DFT results

crystal	space group	system	method	remark	surface formation energy [J/m^2]
orthorhombic Zn$_2$GeS$_4$	#31	(101) surface plane	r2SCAN	-	0.38
monoclinic Al$_{19}$Zn$_{20}$As$_{18}$P$_3$S$_{20}$	#8	(001) surface plane	r2SCAN	may be polar	0.85
ScPo	P63/mmc	(10-10) surface	PBEsol	-	0.61
monoclinic Ta$_2$MnCa$_2$O$_8$	#15	(001) surface plane, terminated by half a layer of O, with half a layer of O, half a layer of O and O beneath	r²SCAN+U	-	0.85
cubic ZrZnF$_6$	-	(100) surface plane	r2SCAN	may be polar	1.76
orthorhombic CoTa$_3$B$_5$	#38	(115) surface plane	r2SCAN	-	2.69
Zn(OH)Cl	P63mc	(11-20) surface	r²SCAN+rVV10	-	0.44
hexagonal CrGe	#191	(10$\bar{1}$0) surface plane, 10.0 Å thin film	r2SCAN	-	1.88
monoclinic Ta$_3$Ti$_{10}$Sc$_3$Zn$_8$O$_{40}$	#6	(201) surface plane	r2SCAN	-	0.91
Mg3Zn2Ga3	Pmmm	(001) surface	r2SCAN	-	0.76
GaSiPN4	Cc	(100) surface	r2SCAN	may be polar	2.15
orthorhombic GaAuSr	#62	(201) surface plane	r2SCAN	perhaps lowered by a distortion	0.78
tetragonal In$_3$Sc$_2$Sr	#123	(101) surface plane, 3.5 Å thin film	MACE-MPA-0 (machine-learned potential)	-	0.97
hexagonal Ni$_{13}$Fe$_3$	#187	(0001) surface plane	r2SCAN	-	2.12
Rb2PuO2Cl4	C2/m	(110) surface, ending in Cl over Rb	r²SCAN+rVV10	-	0.23
cubic Au$_3$Er$_3$Sb$_4$	#220	(111) surface plane	r²SCAN+rVV10	may be polar	1.21
TaW4	I4/m	(100) surface, 17.8 Å film	LDA	doubtful: it includes the strain energy of another functional's geometry	4.00
B2 SrO	-	(211) surface plane	r2SCAN	-	0.51
monoclinic TaCuCa$_2$O$_6$	#14	(10$\bar{2}$) surface plane	r2SCAN	-	1.43
tetragonal Rb$_2$SiH$_5$F	#107	(100) surface plane, 8.6 Å thin film	PET-MAD-S 1.6+D3(BJ) (machine-learned potential)	-	0.31
monoclinic InAgSeS	#9	(010) surface plane, InSeS-terminated, with Ag beneath	r²SCAN+rVV10	-	0.52
Si(CN2)2	Pn-3m	(100) surface	r2SCAN	-	1.13
hexagonal Pb$_3$Sc$_5$	#193	(10$\bar{1}$2) surface plane	PBEsol	-	1.16
orthorhombic SnK$_2$Te$_3$	#64	(010) surface plane	r2SCAN	-	0.20